Simulation summary

We ran r²SCAN+rVV10 on terbium diantimonide (TbSb₂) (Cmce, no. 64) and found that its average QTAIM charge of Tb is 1.56 e and its average QTAIM charge of Sb is -0.78 e.
When C₁₄H₁₀BrNO₂ (P1̄, no. 2) is calculated with r²SCAN+rVV10, the average QTAIM charge of C is 0.22 e, the average QTAIM charge of H is 0.07 e, the average QTAIM charge of O is -1.19 e, the average QTAIM charge of N is -1.27 e and the average QTAIM charge of Br is -0.06 e.
We ran r²SCAN+rVV10 on CH10BN3 (I41/amd) and found that its average QTAIM charge of C is 1.87 e, its average QTAIM charge of H is 0.03 e, its average QTAIM charge of B is 1.77 e and its average QTAIM charge of N is -1.31 e.
When La₂Rh₄CuGa₃ (P4̄m2, no. 115) is calculated with r²SCAN, the average QTAIM charge of La is 1.62 e, the average QTAIM charge of Rh is -0.94 e, the average QTAIM charge of Cu is -0.08 e and the average QTAIM charge of Ga is 0.20 e.
When holmium oxysulfate (Ho₂O₂(SO₄)) (C2/c, no. 15) is calculated with r²SCAN, the average QTAIM charge of Ho is 2.23 e, the average QTAIM charge of S is 4.10 e and the average QTAIM charge of O is -1.43 e.
We ran r²SCAN on Ca2Mg (I4/mmm) and found that its average QTAIM charge of Ca is 1.07 e and its average QTAIM charge of Mg is -2.15 e.
When SrCa₄La (P4/mmm, no. 123) is calculated with r²SCAN, the average QTAIM charge of Sr is 0.75 e.
When YZn₁₂ (I4/mmm, no. 139) is calculated with r²SCAN, the average QTAIM charge of Y is 1.61 e and the average QTAIM charge of Zn is -0.13 e.
When Nb₁₀Ge₆C (P3̄1m, no. 162) is calculated with r²SCAN, the average QTAIM charge of Nb is 0.93 e, the average QTAIM charge of Ge is -1.24 e and the average QTAIM charge of C is -1.82 e.
We ran r²SCAN on Ru₃PdGa₄ (Pmmm, no. 47) and found that its average QTAIM charge of Ru is -0.59 e, its average QTAIM charge of Pd is -0.56 e and its average QTAIM charge of Ga is 0.58 e.
When LaCu₃Ga₂ (Cmmm, no. 65) is calculated with r²SCAN, the average QTAIM charge of La is 1.44 e, the average QTAIM charge of Cu is -0.33 e and the average QTAIM charge of Ga is -0.23 e.
When TiPd₂Zn₃ (P4mm, no. 99) is calculated with r²SCAN, the average QTAIM charge of Ti is 1.37 e, the average QTAIM charge of Pd is -0.84 e and the average QTAIM charge of Zn is 0.11 e.
We ran r²SCAN+rVV10 on Sc2I2Br (C2/m) and found that its average QTAIM charge of Sc is 1.05 e, its average QTAIM charge of I is -0.67 e and its average QTAIM charge of Br is -0.75 e.
When Ti3O3N2 (Cm) is calculated with r²SCAN, the average QTAIM charge of Ti is 2.23 e, the average QTAIM charge of O is -1.22 e and the average QTAIM charge of N is -1.51 e.
When LaCoN₃ (P1̄, no. 2) is calculated with r²SCAN, the average QTAIM charge of La is 1.92 e, the average QTAIM charge of Co is 0.64 e and the average QTAIM charge of N is -0.86 e.
We ran r²SCAN on BaAm2Si2S8 (Cc) and found that its average QTAIM charge of Ba is 1.54 e, its average QTAIM charge of Am is 1.86 e, its average QTAIM charge of Si is 2.71 e and its average QTAIM charge of S is -1.33 e.
We ran r²SCAN on Pd₁₂Ag₆Se (R3̄, no. 148) and found that its average QTAIM charge of Pd is -0.06 e, its average QTAIM charge of Ag is 0.14 e and its average QTAIM charge of Se is -0.09 e.
When La₅Sc₄Ge₄ (I4/m, no. 87) is calculated with r²SCAN, the average QTAIM charge of La is 1.05 e, the average QTAIM charge of Sc is 1.00 e and the average QTAIM charge of Ge is -2.19 e.
When ZrTiPt₂Sn₂ (Pm, no. 6) is calculated with r²SCAN, the average QTAIM charge of Zr is 1.75 e, the average QTAIM charge of Ti is 1.55 e, the average QTAIM charge of Pt is -1.91 e and the average QTAIM charge of Sn is 0.26 e.
We ran r²SCAN+rVV10 on LiAgCaBr4 (Imma) and found that its average QTAIM charge of Li is 0.91 e, its average QTAIM charge of Ag is 0.51 e, its average QTAIM charge of Ca is 1.56 e and its average QTAIM charge of Br is -0.74 e.
When RhIrZn₂ (Cm, no. 8) is calculated with r²SCAN, the average QTAIM charge of Rh is -0.37 e, the average QTAIM charge of Ir is -0.64 e and the average QTAIM charge of Zn is 0.50 e.
We ran r²SCAN on Ca₂In (P6₃/mmc, no. 194) and found that its average QTAIM charge of Ca is 1.25 e and its average QTAIM charge of In is -2.50 e.
We ran r²SCAN on Zr₆WRh₅ (Immm, no. 71) and found that its average QTAIM charge of Zr is 1.51 e, its average QTAIM charge of W is -1.32 e and its average QTAIM charge of Rh is -1.55 e.
We ran r²SCAN+U on AgCu₄(AsO₄)₃ (C2/c, no. 15) and found that its average QTAIM charge of Ag is 0.73 e, its average QTAIM charge of Cu is 1.30 e, its average QTAIM charge of As is 2.82 e and its average QTAIM charge of O is -1.20 e.